Calculations on orthorhombic NaV3(PO4)3 [Ima2] with r2SCAN+U yield a unit cell volume (Z = 4) of 899.1 Å³.

Calculations on cubic AgBC4N4 [P-43m] with r2SCAN yield a unit cell volume (Z = 1) of 188.6 Å³.

Calculations on Ca2NF [Fd-3m] with PBEsol yield a unit cell volume of 962.7 Å³ and a number of atoms in the cell of 64.

Calculations on orthorhombic Y2Ti3O9 [Pnma] with r2SCAN yield a unit cell volume (Z = 4) of 656.3 Å³.

With LDA, we obtain for monoclinic CsAsH2 [Cm] a unit cell volume of 171.9 Å³ and a number of atoms in the cell of 8.

Calculations on tetragonal Ba6ZrSnO2 [P4/mmm] with LDA yield a unit cell volume of 308.0 Å³ and a number of atoms in the cell of 10.

With r2SCAN+rVV10, we obtain for CuTaTe5 [I-4] a unit cell volume of 461.3 Å³ and a number of atoms in the cell of 14.

Calculations on tetragonal NbPdPt [I4mm] with WC yield a unit cell volume (6 atoms) of 95.16 Å³.

With PET-MAD-S 1.6 (machine-learned potential), we obtain for KO3Br [R3m] a unit cell volume (hexagonal axes, 15 atoms) of 256.4 Å³.

Calculations on FeCo2Se4 [C2/m] with PET-OMat-S (machine-learned potential) yield a unit cell volume of 236.4 Å³, a number of atoms in the cell of 14 and a volume per atom of 16.89 Å³.

With MACE-MPA-0 (machine-learned potential), we obtain for trigonal GaAlSb2 [P3m1] a unit cell volume (4 atoms) of 119.4 Å³ and a volume per atom of 29.86 Å³.

Calculations on hexagonal Mo2In2C [P63/mmc] with MACE-MPA-0 (machine-learned potential) yield a unit cell volume of 165.0 Å³ and a number of formula units Z of 2.